- hexagonal CsMgI3 (10-10) in #194, 14.1 Å thick layer: sX-LDA (remark: doubtful: it includes the strain energy of another functional's geometry) surface formation energy 0.1 J m⁻²
- rhombohedral BaRhCu2 (11-20) in #166, 8.5 Å thick layer: r2SCAN+SOC (remark: doubtful: it includes the strain energy of another functional's geometry) surface formation energy 1.1 J m⁻²